orthorhombic Ru2VO7 [Pnma] | r2SCAN+rVV10 | net spin moment: 0.0 μ_B/atom
tetragonal SrMg6In2 [P4/mmm] | r2SCAN | Sr 4d partial density of states at the Fermi level per eV per Sr atom: 0.40 | In 5s partial density of states at the Fermi level per eV per In atom: 0.069 | In 5p partial density of states at the Fermi level per eV per In atom: 0.60
tetragonal B2PAs [P-4m2], +3% shear strain between [100] and [001] | PBEsol | strain energy per atom: 5.849 meV/atom | shear component of the stress tensor: 4.970 GPa
monoclinic RbCaVI2Cl4 [C2] | PBEsol | E_form: -1.6 eV/atom
V3Mo5 [P4/mmm], at 16 GPa | r2SCAN | volumetric strain: -5.630 %
tetragonal Cu3PSe4 (copper selenophosphate) [I-42m], Se vacancy defect, in the growth that favours it most | r2SCAN with HSE06 band edges (remark: further charges may be stable) | formation energy with the Fermi level at midgap: 1.21 eV
Ba2NiNpS5 [Cmc21] | r2SCAN+rVV10 | mean Bader atomic volume of barium: 25.8 Å³ | mean Bader atomic volume of nickel: 12.8 Å³ | mean Bader atomic volume of neptunium: 19.3 Å³ | mean Bader atomic volume of sulfur: 29.3 Å³
Rb2CoI4 [P21/m], neutral I interstitial, 28-atom cell | r2SCAN | displacement d_max of the most displaced host atom: 0.949 angstrom
tetragonal SrMg2ZnGa [I4mm] | r2SCAN (remark: metallic, and in good metals electrons carry most of the heat) | Pugh's ductility index (B/G): 2.66 | vl: 4.11 km/s | transverse sound velocity: 2.05 km/s | average acoustic velocity: 2.30 km/s | θ_Debye: 238 K | theoretical minimum κL: 0.55 W m-1 K-1
tetragonal CrRu2Ir [P4/mmm] | r2SCAN | site-projected magnetic moment of Cr: 2.57 μ_B | site-projected magnetic moment of Ru: -0.79 μ_B | site-projected magnetic moment of Ir: -0.31 μ_B
triclinic CaY2VO6 [P1] | r2SCAN+U | me*: 16.00 m₀
Mg6TlIn3 [P21/m] | r2SCAN | volume: 23 Å3/atom
orthorhombic V2MoSnH [Ama2] | r2SCAN | density: 8.22 g/cc | signed distance to the hull of all other phases (positive above): 47 meV/atom | E_coh: 4.24 eV/atom | electronic DOS g(EF): 0.50 per eV per atom
rhombohedral Ba8AsP3Br4 [R-3m] | r2SCAN+rVV10 | Vzz(As): 3.25 ×10²¹ V/m² | ηQ(As): 0.00 | magnitude of the As quadrupole coupling constant: 24.4 MHz | highest As NQR frequency: 12.2 MHz | Vzz(P): 1.30 ×10²¹ V/m² | ηQ(P): 0.11
TlCu(SO4)2 [P-3] | r2SCAN | abs(m_spin) on Cu (SOC): 1.04 μ_B | spin contribution to the total magnetic moment with SOC: 2.00 μB per formula unit
cubic ScZrSi4 [F-43m] | HSE06 | E_form: -0.2 eV/atom
monoclinic ordered Zr0.5Ti0.5Br2 [Cm] | r2SCAN+U+rVV10 | average Zr Bader charge: 1.56 e | average Ti Bader charge: 1.20 e | average Br Bader charge: -0.69 e
triclinic SrHfSe3 (strontium hafnium selenide) [P-1] | AM05 (remark: doubtful) | directionally averaged hole effective mass (harmonic mean): 0.451 m₀
Al(111) in contact with BeAl2O4(100) (olivine structure) | r2SCAN+rVV10 with HSE06 band edges | n-type Schottky barrier: 4.09 eV
rhombohedral BiSbTeSe2 [R3m] | rev-vdW-DF2 | calculated offset of the lowest direct gap above the band gap Eg in a free-standing single layer: 0.30 eV | monolayer ionization potential: 5.60 eV | vacuum level difference across the freestanding monolayer: 0.39 eV | calculated bulk-to-monolayer band-gap widening: 0.51 eV
tetragonal Hf2Ru5InB2 [P4/mbm] | r2SCAN | Vzz(Hf): -6.42 ×10²¹ V/m² | ηQ(Hf): 0.41 | magnitude of the Hf quadrupole coupling constant: 524 MHz | highest Hf NQR frequency: 110 MHz | Vzz(In): 4.28 ×10²¹ V/m² | ηQ(In): 0.00
monoclinic La6Bi2Te3Se [C2/m] | r2SCAN+rVV10 | volume: 34 Å3/atom
YAu2ZnAl2 [P-3m1] | r2SCAN | shortest Au–Al distance: 2.53 angstrom | shortest Zn–Al distance: 2.82 angstrom | shortest Y–Au distance: 3.15 angstrom
cubic La2CdSi [Fm-3m] | optB88-vdW | density of states within about 0.2 eV of the Fermi energy: 0.771 states/eV per atom | mean carrier speed at the Fermi energy: 3.319 10⁵ m/s
Fm-3m Au(100) on R-3m NaHoS2(10-14), fit 2 | r2SCAN+rVV10 (remark: this method failed a lab check: work of separation) | interface separation energy: 0.953 J/m^2
SrV4O10 [P-1] | r2SCAN+U | average Sr Bader charge: 1.72 e | average V Bader charge: 2.26 e | average O Bader charge: -1.07 e
monoclinic Pd6SbAs2 [C2/m] | r2SCAN | bulk resistivity times mean free path along the axis where the product is largest: 20.3 ×10⁻¹⁶ Ω m²
Y2ScGa6 [P6/mmm], (10-10) surface, 19.0 Å film | PBEsol | γ_surf: 1.3 J/m^2
hexagonal CoSn8 [P-62m] | r2SCAN | reflectivity at 450 nm: 75 % | reflectivity at 550 nm: 75 % | reflectivity at 633 nm: 74 % | reflectivity at 650 nm: 74 %
orthorhombic Ag2TiSe3 [Imm2] | PBEsol (remark: doubtful) | static dielectric constant: 15
orthorhombic Pd2PtIn [Pmmn] | r2SCAN | lightness (L*): 81 | a*: 0.00 | CIELAB b*: 5 | chroma (C*ab): 5
monoclinic RbUF5 [P21/c] | r2SCAN+U shifted to the HSE06 gap | long-wavelength index of refraction: 1.55 | clamped-ion dielectric permittivity ε(∞): 2.41 | real refractive index (589 nm): 1.57 | birefringence in the long-wavelength limit: 0.038 | Δn at 589 nm: 0.038 | Abbe's number: 63 [experiment: RbUF5 (phase not stated): refractive index = 1.527 (greatest principal value)]